Simulation summary

According to HSE06 hybrid DFT, Al on Zr's site in HfZrO4 [Cmmm] (remark: further charges may be stable) has a transition level above valence band (+1/-1) of 0.70 eV and a transition level below conduction band (+1/-1) of 4.60 eV. According to r2SCAN meta-GGA, MgGa₂SnN₄ [I-42m] has a computed band gap of 1.64 eV. At the r2SCAN meta-GGA level, Mg₂Ag₆In [P4₂/mnm] shows a states at the Fermi level per eV per atom of its element (Ag 4d) of 0.038, a states at the Fermi level per eV per atom of its element (In 5s) of 0.086 and a states at the Fermi level per eV per atom of its element (In 5p) of 0.61. At the r2SCAN meta-GGA level, La8Mg2Al [C2/m] shows a nearest neighbours (La–Al) of 3.33 Å and a nearest neighbours (La–Mg) of 3.34 Å. According to r²SCAN+rVV10 with HSE06 band edges, P63/mmc Ho(10-10) on P-3m1 Ba3MgNb2O9(01-11) (remark: this method failed a lab check: a barrier's change between two metals on one substrate; 4f levels left out) has an electron barrier of 0.20 eV and a hole barrier of 4.05 eV. At the r2SCAN meta-GGA level, La4Y3Mg [P4/mmm] shows a permittivity at 633 nm (ε1) of -6.0 and a permittivity at 633 nm (ε2) of 20. According to PBEsol+DMFT, ScPdAs₂ [P4/nmm] has a largest lasting moment of a d shell in the paramagnet of 0.046 μB, a largest instantaneous moment of a d shell of 0.751 μB and a mass enhancement of the quasiparticles of 1.023. At the r²SCAN with HSE06 band edges level, oxygen on the arsenic site in Be₂Ge₂AsP₃ [C2] (in the growth limit that most favours this defect) (remark: further charges may be stable) shows a formation energy with Fermi level at valence band top (charge +1) of 3.46 eV, a formation energy with Fermi level at valence band top (charge 0) of 3.81 eV and a formation energy with Fermi level at valence band top (charge -1) of 4.69 eV.